Calculated properties

## ilmenite-type sodium manganese trichloride
Boltzmann equation in r²SCAN+U results
share of the lattice thermal conductivity that is tunnelling between modes at 300 K by the Boltzmann equation in r2SCAN+U: 22.00 %
mean width of the phonons, as a share of their frequency, in r2SCAN+U at 300 K: 5.4 %